| Compound | Symmetry | Method | Result |
|---|---|---|---|
| monoclinic K2Ce2HfS6 | C2/m, no. 12 | r²SCAN+rVV10 | J_s 0.075 T |
| triclinic vanadyl molybdate | P1, no. 1 | r²SCAN+U+rVV10 | J_s 0.13 T |
| triclinic CaCrO3 | P-1, no. 2 | r²SCAN+U | J_s 0.40 T |
| orthorhombic Ce3PuO7 | Cmcm, no. 63 | r²SCAN+U | J_s 0.41 T; electron spin polarisation at ε_F 100 % |